Sc$_{2}$Ti$_{2}$BiSb (I4mm, no. 107) by PET-OMat-S (machine-learned potential) => formation energy -0.53 eV atom⁻¹
Au$_{5}$ZnIn (Cmcm, no. 63) by r2SCAN => Zn-site V$_{zz}$ 5.85 ×10²¹ V/m², η$_{Q}$(Zn) 0.49, Zn quadrupolar coupling constant C$_{Q}$ (absolute value) 17.3 MHz, highest ν$_{NQR}$(Zn) 4.97 MHz, In-site V$_{zz}$ -12.6 ×10²¹ V/m², η$_{Q}$(In) 0.32
CaGe$_{2}$VO$_{7}$ (C2, no. 5) by r2SCAN+U shifted to the HSE06 gap => static refractive index n(0) 1.92, ε$_{inf}$ 3.70, n at 589 nm 1.98, birefringence Δn at long wavelengths 0.075, birefringence at 589 nm 0.090, Abbe number 21
Rb$_{2}$CaHf$_{3}$O$_{8}$ (R3m, no. 160) by r2SCAN => Hf quadrupolar coupling constant C$_{Q}$ (absolute value) 2714 MHz, highest ν$_{NQR}$(Hf) 579 MHz
Ca$_{2}$N$_{2}$At (C2/c, no. 15) by HSE06 => theoretical minimum direct band gap 1.12 eV, theoretical fundamental gap including spin–orbit effects 0.91 eV
NbAs(101)/AgGaS$_{2}$(110) by r2SCAN+rVV10 => minimum atom–atom distance between film and substrate 2.44 Å, interfacial dipole -0.85 eV
diopside-type CaMgGe$_{2}$O$_{6}$, point defect Sb$_{Ge}$ by HSE06 => trap level E$_{t}$ − E$_{v}$ (1+/0) 3.58 eV, trap depth E$_{c}$ − E$_{t}$ (1+/0) 1.59 eV, trap level E$_{t}$ − E$_{v}$ (0/1-) 3.83 eV, trap depth E$_{c}$ − E$_{t}$ (0/1-) 1.34 eV
AgCrF$_{6}$ (P-1, no. 2) by r2SCAN+U => B/G 1.82, longitudinal wave speed c$_{L}$ 3.47 km s⁻¹, shear wave velocity 1.95 km s⁻¹, average elastic wave velocity v$_{m}$ 2.17 km s⁻¹, Debye temperature 276 K, minimum lattice thermal conductivity 0.75 W/m·K